According to MACE-MPA-0 (machine-learned potential), B2 TiZn (space group Pm-3m, #221) has a unit-cell volume (2 atoms) of 30.93 Å³.

At the r²SCAN level, LiPd2Pt (space group Cmmm) shows a cell volume V of 114.5 Å³, a number of formula units Z of 2 and a volume per atom of 14.31 Å³.

At the PBEsol level, Pd3Cu2In2 (space group R-3m) shows a unit cell volume (hexagonal axes) of 324.9 Å³ and a number of formula units Z of 3.

At the HSEsol level, Ti$_3$Fe$_2$Pd (space group P4/mmm, #123) shows a unit-cell volume of 79.28 Å³ and a number of atoms in the cell of 6.

At the PET-MAD-S 1.6 (machine-learned potential) level, Ga$_4$BiAs$_3$ (space group P-43m, #215) shows a volume of the unit cell (8 atoms) of 199.7 Å³.

According to PET-MAD-S 1.6+D3(BJ) (machine-learned potential), NaAu$_3$ZrSe$_2$S$_2$ (space group Cmm2, #35) has a unit-cell volume (18 atoms) of 441.9 Å³.

According to LDA, ScBN2 (space group Pmn21) has a volume of the conventional unit cell of 67.30 Å³ and a number of atoms in the cell of 8.

At the PBE level, NbSiC$_2$ (space group P6$_3$mc, #186) shows a unit cell volume of 99.45 Å³, a number of formula units Z of 2 and a volume per atom of 12.43 Å³.

At the r2SCAN+U level, Co$_3$(BO$_3$)$_2$ kotoite shows a unit-cell volume of 209.7 Å³, a number of atoms in the cell of 22 and a volume per atom of 9.530 Å³.

At the r²SCAN level, HgZnSe$_2$ (space group P6$_3$mc, #186) shows a cell volume of 208.1 Å³, a number of atoms in the cell of 8 and a volume per atom of 26.02 Å³.

At the r²SCAN level, Ca$_3$TiCAs$_2$ (space group P-6m2, #187) shows a unit-cell volume of 161.8 Å³ and a number of atoms in the cell of 7.

At the r²SCAN level, AgGe (space group Cmcm, #63) shows a cell volume (8 atoms) of 145.6 Å³.

At the r2SCAN+rVV10 level, CuZrSbO$_5$ (space group Cc, #9) shows a unit cell volume (Z = 16) of 1467 Å³ and a volume per atom of 11.46 Å³.

At the r²SCAN level, Ca$_2$RhAg (space group P4/mmm, #123) shows a volume of the unit cell (4 atoms) of 88.68 Å³.

According to r²SCAN, Hf$_4$MnPd$_3$ (space group P4/mmm, #123) has a unit cell volume (8 atoms) of 139.3 Å³.

According to r²SCAN, FePd$_2$Ni$_6$ (space group C2/m, #12) has a unit cell volume (Z = 2) of 211.5 Å³ and a volume per atom of 11.75 Å³.

At the PBE+D3 level, Ga$_6$AlSb$_3$As$_4$ (space group R3m, #160) shows a cell volume V (hexagonal axes) of 1093 Å³ and a number of formula units Z of 3.

According to PET-MAD-S 1.6 (machine-learned potential), HfTiO$_4$ (space group P2$_1$, #4) has a unit cell volume of 127.7 Å³ and a number of atoms in the cell of 12.

At the r²SCAN level, CeFeGe$_2$ (space group P-1, #2) shows a volume of the conventional unit cell (Z = 2) of 155.8 Å³.

According to PET-MAD-S 1.6 (machine-learned potential), Hg$_3$Mg$_5$S$_7$Se (space group P3m1, #156) has a conventional cell volume (16 atoms) of 390.7 Å³ and a volume per atom of 24.42 Å³.

According to r²SCAN, PtCuAl$_4$ (space group C2/m, #12) has a unit cell volume (24 atoms) of 395.8 Å³.

At the r²SCAN level, HfVSi (space group P-62m, #189) shows a unit-cell volume (Z = 3) of 144.1 Å³.

According to r2SCAN+rVV10, C$_{17}$H$_{15}$NO$_4$ (space group P-1, #2) has a unit cell volume of 671.2 Å³, a number of formula units Z of 2 and a volume per atom of 9.070 Å³.

At the r²SCAN level, AlSeF$_7$ (space group P1, #1) shows a unit cell volume (27 atoms) of 402.8 Å³ and a volume per atom of 14.92 Å³.